Calculated properties

- cubic CsBr(110)/orthorhombic SrN$_{6}$(011) interface: r2SCAN+rVV10 with HSE06 band edges valence offset (film less substrate) -0.228 eV, conduction offset (film less substrate) 0.424 eV
- tetragonal CdGeAs$_{2}$(110)/tetragonal InGaP$_{2}$(112) [zincblende (110)] interface: r2SCAN+rVV10 (remark: not checked against measurements) valence offset (film less substrate) 0.37 eV, conduction offset (film less substrate) -0.89 eV
- tetragonal MnF$_{2}$(100)/rhombohedral RbLuSe$_{2}$(10$\bar{1}$1) interface: r2SCAN+rVV10 with HSE06 band edges valence offset (film less substrate) -1.70 eV, conduction offset (film less substrate) 0.46 eV
- α-ThSiO$_{4}$(110)/anti-Ruddlesden-Popper Ca$_{4}$P$_{2}$O(001) interface: r2SCAN+rVV10 with HSE06 band edges valence offset (film less substrate) -4.19 eV, conduction offset (film less substrate) 0.573 eV
- sillenite Bi$_{12}$SiO$_{20}$(100)/cubic GaN(100) interface: r2SCAN+rVV10 with HSE06 band edges valence offset (film less substrate) -0.169 eV
- hexagonal BeO(10$\bar{1}$0)/paraelectric BaAl$_{2}$O$_{4}$(0001) interface: r2SCAN+rVV10 with HSE06 band edges valence offset (film less substrate) 0.00 eV, conduction offset (film less substrate) 3.96 eV
- antiperovskite Sr$_{3}$BiN(110)/rhombohedral NdAlO$_{3}$(11$\bar{2}$0) interface: r2SCAN+rVV10 with HSE06 band edges (remark: 4f levels left out) valence offset (film less substrate) 5.15 eV, conduction offset (film less substrate) 0.20 eV
- fluorite-type HgF$_{2}$(111)/rhombohedral RbErS$_{2}$(0001) interface: r2SCAN+rVV10 with HSE06 band edges (remark: 4f levels left out) valence offset (film less substrate) -2.43 eV, conduction offset (film less substrate) -3.11 eV
- P63/mmc MoTe2(0001) on Fd-3m Si(111): r2SCAN+rVV10 with HSE06 band edges valence offset (film less substrate) -0.0690 eV, conduction offset (film less substrate) 0.0238 eV
- hexagonal CaIn$_{2}$P$_{2}$(0001)/cubic GaP(111)B interface: r2SCAN+rVV10 with HSE06 band edges valence offset (film less substrate) 0.971 eV, conduction offset (film less substrate) -0.100 eV
- cubic SrO(100)/rhombohedral RbNdO$_{2}$(0001) interface: r2SCAN+rVV10 with HSE06 band edges (remark: 4f levels left out) valence offset (film less substrate) -2.45 eV, conduction offset (film less substrate) -2.47 eV
- monoclinic LaVO$_{4}$(011)/tetragonal CuInS$_{2}$(101) interface: r2SCAN+rVV10 with HSE06 band edges valence offset (film less substrate) -3.48 eV, conduction offset (film less substrate) 0.452 eV
- Pbcn BiVO4(010) on Pnna GeAsSe(001): r2SCAN+rVV10 with HSE06 band edges valence offset (film less substrate) -1.69 eV
- tetragonal CuInS$_{2}$(101)/tetragonal ZnSnP$_{2}$(101) interface, fit 2: r2SCAN+rVV10 (remark: this method missed its lab check) valence offset (film less substrate) -0.06 eV, conduction offset (film less substrate) -1.00 eV
- P63mc CdSe(10-10) on R-3m UO2F2(0001): r2SCAN+rVV10 with HSE06 band edges valence offset (film less substrate) 3.20 eV, conduction offset (film less substrate) 0.347 eV
- wurtzite-stannite Cu$_{2}$MgSiSe$_{4}$(110)/cubic ZrO$_{2}$(111) interface: r2SCAN+rVV10 with HSE06 band edges valence offset (film less substrate) 2.71 eV, conduction offset (film less substrate) -0.167 eV
- rhombohedral RbPrSe$_{2}$(10$\bar{1}$4)/cubic BP(110) interface: r2SCAN+rVV10 with HSE06 band edges (remark: 4f levels left out) valence offset (film less substrate) -0.89 eV, conduction offset (film less substrate) -0.33 eV
- rhombohedral Ca$_{2}$PI(0001)/cubic InAs(111)A interface: r2SCAN+rVV10 with HSE06 band edges valence offset (film less substrate) 0.67 eV, conduction offset (film less substrate) 2.70 eV
- tetragonal AuI(001)/cubic GaAs(110) interface: r2SCAN+rVV10 with HSE06 band edges valence offset (film less substrate) -0.06 eV, conduction offset (film less substrate) 0.74 eV
- rhombohedral Al$_{4}$C$_{3}$(0001)/rhombohedral Ca$_{2}$PI(0001) interface: r2SCAN+rVV10 with HSE06 band edges valence offset (film less substrate) 1.47 eV, conduction offset (film less substrate) 1.28 eV
- tetragonal ZnF$_{2}$(101)/tetragonal MgF$_{2}$(101) interface, fit 3: r2SCAN+rVV10 with HSE06 band edges valence offset (film less substrate) 0.763 eV, conduction offset (film less substrate) -2.71 eV
- Fd-3m Ca2Ta2O7(100) on Cmce Bi2TeO6(010): r2SCAN+rVV10 with HSE06 band edges valence offset (film less substrate) 1.03 eV, conduction offset (film less substrate) 1.78 eV
- monoclinic As$_{2}$Se$_{3}$(010)/half-Heusler TmNiSb(110) interface: r2SCAN+rVV10 with HSE06 band edges (remark: 4f levels left out) valence offset (film less substrate) -0.926 eV, conduction offset (film less substrate) 0.655 eV
- loellingite FeAs$_{2}$(101)/cubic InP(100) interface: r2SCAN+rVV10 with HSE06 band edges valence offset (film less substrate) 0.44 eV, conduction offset (film less substrate) 0.38 eV